First-principles data

According to r2SCAN, As2BaCu2Sr (P-3m1, trigonal) has an EFG tensor eigenvalue Vzz for Ba of -7.82 ×10²¹ V/m², an asymmetry parameter η of the Ba EFG tensor of 0.00, a magnitude of e²qQ/h at the Ba site of 44.6 MHz, a highest-frequency Ba NQR line of 22.3 MHz, an EFG tensor eigenvalue Vzz for Sr of -1.66 ×10²¹ V/m² and an asymmetry parameter η of the Sr EFG tensor of 0.00.
At the r2SCAN level, GeMnTb (Pnma, orthorhombic) (remark: metallic, and in good metals electrons carry most of the heat) shows a K/μ of 1.38, a longitudinal acoustic velocity of 4.53 km s⁻¹, a transverse sound velocity of 2.75 km s⁻¹, an average sound speed v_avg of 3.04 km s⁻¹, a Debye temperature (ΘD) of 333 K and a minimum lattice thermal conductivity of 0.76 W/m-K.
According to r²SCAN+rVV10, CoPS4 (C2/m) has a computed direct gap Eg,dir of 1.259 eV.
At the r2SCAN level, Ba3IrO6Sc (R-3c, rhombohedral) (at 300 kelvin) shows a median free path ℓ of the phonons that carry heat of 32 nm, a median group speed of heat-conducting phonon modes of 2.6 km s⁻¹ and a median phonon scattering time for heat-carrying modes of 13 ps.
According to r²SCAN with HSE06 band edges, Cl at the O position (Cl_{O}) in AsO5Sb (P212121, orthorhombic) (Wyckoff position 4a at (0.05, 0.5, 0.97), chemical potentials most favourable to the defect) has an energy of formation for net charge +1 with the electron chemical potential at the VBM of -0.72 eV, an energy of formation for net charge 0 with the electron chemical potential at the VBM of 2.38 eV and an energy of formation for net charge -1 with the electron chemical potential at the VBM of 4.94 eV.
According to HSE06, C on O's site next to Ta on Hf's site in monoclinic HfO2 (P21/c) has a trap level Et − Ev (−/2−) of 5.52 eV and a trap depth Ec − Et (−/2−) of 0.16 eV.
According to PBEsol, a (100)-oriented surface of Ir4Ni5 (I4/mmm, tetragonal) (t_film = 7.8 Å) has a surface energy γ of 3.39 J/m^2.
At the r²SCAN+rVV10 level, the Ta2Se(001)/ZrSi2(010) interface shows a minimum distance across the interface d_min of 2.66 Å.
According to HSE06 with spin–orbit coupling, Sr3BiAs (Pmmn) has a Seebeck coefficient S (undoped, DOS scattering, 600 K) of -649 μV K⁻¹ and a Seebeck coefficient S (undoped, DOS scattering, 900 K) of -394 μV K⁻¹.
According to r2SCAN, a neutral Pb vacancy defect (Vac_{Pb}) in orthorhombic lead zirconate (at (0.2, 0.13, 0), Wyckoff 4g, in the Pb-rich regime) has a change in net magnetisation of 0.0 μB.
According to r2SCAN, Au3La2Si4Zn (P-4m2, tetragonal) has an average volume per atom of 19.5 Å3/atom.
At the r²SCAN+U level, Ag2CrO2 (P-3m1, trigonal) shows a Cr–O nearest-neighbor distance of 1.98 Å and an Ag–O nearest-neighbor distance of 2.20 Å.